DFT (r2SCAN) run on ScRh4Ge6 in I-42m finished: C_abs/V of a small sphere in water (400–700 nm) = 9.9 μm²/μm³, C_abs/V of a small sphere in water (700–1350 nm) = 5.0 μm²/μm³
DFT (r2SCAN) run on Pd8Cu2Te in C2/m finished: C_abs/V of a small sphere in water (400–700 nm) = 18 μm²/μm³, C_abs/V of a small sphere in water (700–1350 nm) = 4.1 μm²/μm³
DFT (r2SCAN) run on Y3Au2Ga in P4/mmm finished: C_abs/V of a small sphere in water (400–700 nm) = 21 μm²/μm³, C_abs/V of a small sphere in water (700–1350 nm) = 6.2 μm²/μm³
DFT (r2SCAN) run on Mg8Rh2Au in C2/m finished: C_abs/V of a small sphere in water (400–700 nm) = 18 μm²/μm³, C_abs/V of a small sphere in water (700–1350 nm) = 4.8 μm²/μm³
r²SCAN+rVV10 run on In15SnBi4 in P4/mmm finished: C_abs/V of a small sphere in water (400–700 nm) = 6.2 μm²/μm³, C_abs/V of a small sphere in water (700–1350 nm) = 1.5 μm²/μm³
DFT (r2SCAN) run on Y2ScPd3 in P-3m1 finished: C_abs/V of a small sphere in water (400–700 nm) = 34 μm²/μm³, C_abs/V of a small sphere in water (700–1350 nm) = 7.3 μm²/μm³
DFT (r2SCAN) run on LaYAu in P4/nmm finished: C_abs/V of a small sphere in water (400–700 nm) = 21 μm²/μm³, C_abs/V of a small sphere in water (700–1350 nm) = 5.3 μm²/μm³
DFT (r2SCAN) run on Ca2PdSi3 in Fmmm finished: C_abs/V of a small sphere in water (400–700 nm) = 14 μm²/μm³, C_abs/V of a small sphere in water (700–1350 nm) = 8.5 μm²/μm³